First-principles data

Within r2SCAN+rVV10, CuBr2 in C2/m is found to have an average frequency weighted by the Cu partial VDOS of 145 1/cm and an average frequency weighted by the Br partial VDOS of 114 1/cm.

Within r2SCAN+rVV10, Sr₃In₂P₄ in Pnnm, No. 58 is found to have an average frequency weighted by the Sr partial VDOS of 114 1/cm, an average frequency weighted by the In partial VDOS of 120 1/cm and an average frequency weighted by the P partial VDOS of 238 1/cm.

ordered MgSe₀.₇₅S₀.₂₅ in R3m, No. 160 was studied in r2SCAN+rVV10, where its average frequency weighted by the Mg partial VDOS equals 255 1/cm, its average frequency weighted by the Se partial VDOS equals 136 1/cm and its average frequency weighted by the S partial VDOS equals 226 1/cm.

cobalt distannide in I4/mcm, No. 140 was studied in DFT (r2SCAN), where its average frequency weighted by the Co partial VDOS equals 154 1/cm and its average frequency weighted by the Sn partial VDOS equals 120 1/cm.

Within DFT (r2SCAN), RbSeF₅ in Pnma, No. 62 is found to have an average frequency weighted by the Rb partial VDOS of 73 1/cm, an average frequency weighted by the Se partial VDOS of 258 1/cm and an average frequency weighted by the F partial VDOS of 282 1/cm.

Within r2SCAN+U, CaMn(CO3)2 in R-3 is found to have an average frequency weighted by the Ca partial VDOS of 211 1/cm, an average frequency weighted by the Mn partial VDOS of 185 1/cm, an average frequency weighted by the C partial VDOS of 1010 1/cm and an average frequency weighted by the O partial VDOS of 507 1/cm.

AgMnSe₂ in R3m, No. 160 was studied in DFT (r2SCAN), where its average frequency weighted by the Ag partial VDOS equals 63 1/cm, its average frequency weighted by the Mn partial VDOS equals 167 1/cm and its average frequency weighted by the Se partial VDOS equals 128 1/cm.

Within DFT (r2SCAN), EuHgSn in P6₃mc, No. 186 is found to have an average frequency weighted by the Eu partial VDOS of 80 1/cm, an average frequency weighted by the Hg partial VDOS of 66 1/cm and an average frequency weighted by the Sn partial VDOS of 107 1/cm.